Simulation summary

Q: What does r²SCAN with HSE06 band edges give for InGaP2(110) covered by Au (remark: this method failed a lab check: a barrier's change between two contacts on one III–V crystal; this method failed a lab check: a barrier's change between two nitrides or other such compounds on Si or Ge)?
A: The Schottky barrier to the conduction band is 1.08 eV and the Schottky barrier to the valence band is 0.65 eV.

Task: estimate the r²SCAN+rVV10 with HSE06 band edges result for P63/mmc Pm(0001) on I4/mmm Ca4P2O(001) (remark: this method failed a lab check: a barrier's change between two metals on one substrate; 4f levels left out).
Answer: Schottky barrier to the conduction band 0.302 eV and Schottky barrier to the valence band 1.73 eV

Task: estimate the r²SCAN+rVV10 with HSE06 band edges result for P213 PtAl(100) on I-42d AgInS2(110) (remark: this method failed a lab check: a barrier's change between two metals on one substrate).
Answer: Schottky barrier to the conduction band 0.32 eV and Schottky barrier to the valence band 1.14 eV

Task: estimate the r²SCAN+rVV10 with HSE06 band edges result for the orthorhombic Cu3Ge(100)/cubic K2Se(111) contact (remark: this method failed a lab check: a barrier's change between two metals on one substrate).
Answer: Schottky barrier to the conduction band 1.90 eV and Schottky barrier to the valence band 1.06 eV